| Compound | Method | Remark | Result |
|---|---|---|---|
| amorphous Si42N32H26 at 2.024 g/cm³ | r²SCAN+rVV10 | a learned potential made the glass | mean Born charge of H -0.33 e; mean Born charge of N -2.54 e; mean Born charge of Si 2.16 e |
| amorphous Sb0.36Te0.42Se0.22 | r²SCAN+rVV10 | a learned potential made the glass | mean Born charge of Sb 3.63 e; mean Born charge of Se -2.58 e; mean Born charge of Te -1.76 e |
| amorphous Sb36Ge24Te26S14 | r²SCAN+rVV10 | a learned potential made the glass | mean Born charge of Ge 1.75 e; mean Born charge of S -2.56 e; mean Born charge of Sb 1.29 e; mean Born charge of Te -2.07 e |
| amorphous Zn0.49In0.39Al0.12O1.255 | r²SCAN+rVV10 | a learned potential made the glass | mean Born charge of Al 2.71 e; mean Born charge of In 3.17 e; mean Born charge of O -2.06 e; mean Born charge of Zn 2.09 e |
| amorphous AlSrLaOxNy (Al:Sr:La = 75:15:10, O:N = 64:36) | r²SCAN+rVV10 | a learned potential made the glass | mean Born charge of Al 2.53 e; mean Born charge of La 3.87 e; mean Born charge of N -2.39 e; mean Born charge of O -2.10 e; mean Born charge of Sr 2.51 e |
| amorphous Hf53Si47 oxide | r²SCAN+rVV10 | a learned potential made the glass | mean Born charge of Hf 4.69 e; mean Born charge of O -2.05 e; mean Born charge of Si 3.46 e |
| amorphous Si0.95Zn0.05O1.95 | r²SCAN+rVV10 | a learned potential made the glass | mean Born charge of O -1.59 e; mean Born charge of Si 3.18 e; mean Born charge of Zn 1.77 e |
| amorphous Hf0.87Lu0.13O1.935 | r²SCAN+rVV10 | a learned potential made the glass | mean Born charge of Hf 4.96 e; mean Born charge of Lu 3.84 e; mean Born charge of O -2.48 e |
| melt-quenched amorphous Nb-Ti-Ta-O (cation ratio Nb:Ti:Ta = 57:37:6) | r²SCAN+rVV10 | a learned potential made the glass | mean Born charge of Nb 6.53 e; mean Born charge of O -2.66 e; mean Born charge of Ta 6.39 e; mean Born charge of Ti 5.41 e |
| amorphous B0.66K0.18Si0.16O1.4 | r²SCAN+rVV10 | a learned potential made the glass | mean Born charge of B 2.15 e; mean Born charge of K 1.19 e; mean Born charge of O -1.53 e; mean Born charge of Si 3.19 e |
| amorphous SiYOxNy (Si:Y = 61:39, O:N = 43:57) | r²SCAN+rVV10 | a learned potential made the glass | mean Born charge of N -2.53 e; mean Born charge of O -2.18 e; mean Born charge of Si 3.16 e; mean Born charge of Y 3.66 e |
| amorphous SiAlZrOxNy (Si:Al:Zr = 56:35:9, O:N = 66:34) | r²SCAN+rVV10 | a learned potential made the glass | mean Born charge of Al 2.78 e; mean Born charge of N -2.27 e; mean Born charge of O -1.94 e; mean Born charge of Si 3.25 e; mean Born charge of Zr 4.44 e |
| amorphous Si0.5B0.21La0.17Sr0.12O1.69 | r²SCAN+rVV10 | a learned potential made the glass | mean Born charge of B 2.19 e; mean Born charge of La 3.93 e; mean Born charge of O -1.79 e; mean Born charge of Si 3.22 e; mean Born charge of Sr 2.46 e |